First-principles data

We ran DFT (PBEsol) on ZrCuSnSb (No. 129) and found that its phonon-limited resistivity at 300 K is 34 μΩ cm.